Computed values

trigonal FeIr2 (P-3m1) was studied in r2SCAN, where its optical dielectric constant (real part, 633 nm) equals -18 and its ε″(633 nm) equals 29.
Within r2SCAN, cubic ScNi4Sn (F-43m) is found to have an optical dielectric constant (real part, 633 nm) of 4.8 and an ε″(633 nm) of 23.